First-principles data

| Formula | Space group | Method | Result |
|---|---|---|---|
| M'-O$_4$TaY | P2/c | r²SCAN | unit cell volume 147.5 Å³; number of formula units Z 2 |
| B$_2$NP | R3m | PBE | unit cell volume (hexagonal axes) 106.4 Å³; number of formula units Z 3 |
| (C$_{10}$H$_{10}$N$_2$I)(PF$_6$) | C2/m | r2SCAN+rVV10 | unit cell volume 693.6 Å³; number of formula units Z 2 |
| Ni3Sn4 | C2/m | vdW-DF-cx | unit cell volume (Z = 2) 246.4 Å³; volume per atom 17.60 Å³ |